Task: estimate the DFT (PBE) result for Fe6PtGa [P4/mmm].
Answer: magnetic moment 14.76 μB/formula unit

Q: What does r2SCAN+rVV10 give for Cs2SeS [Pmc2_1]?
A: The magnetic moment is 0.00 μB/formula unit.

Q: What does v2-sregTM give for FeCo2Al3 [P4/mmm]?
A: The magnetic moment is 0.39 μB/formula unit.

Task: estimate the r2SCAN+rVV10 result for MgRe2N4 [Pnnm].
Answer: magnetic moment 0.00 μB/formula unit

Task: estimate the DFT (r2SCAN) result for SrNi5P3 [Cmcm].
Answer: magnetic moment 0.00 μB/formula unit

Task: estimate the DFT (r2SCAN) result for Rb5NaAl3O3(BO3)3 [P-6].
Answer: magnetic moment 0.00 μB/formula unit

Q: What does hybrid DFT (HSE06) give for KCaBi [P4/nmm]?
A: The magnetic moment is 0.00 μB/formula unit.

Q: What does DFT (r2SCAN) give for BaLaFeNbO6 [I-4] (remark: other calculations of this phase find no net moment)?
A: The magnetic moment is 4.0 μB/formula unit.